Calculated properties

| compound | symmetry | method | electron density of states mass [m_e] | effective density of conduction states at 300 K [per cm³] | distance to the next conduction band [eV] | hole mass [m_e] | hole density of states mass [m_e] | effective density of valence states at 300 K [per cm³] |
|---|---|---|---|---|---|---|---|---|
| CsK2AgO | P4/mmm | r²SCAN+rVV10 | 0.44 | 7.3e+18 | 2.49 | 1.2 | 4.1 | 2.1e+20 |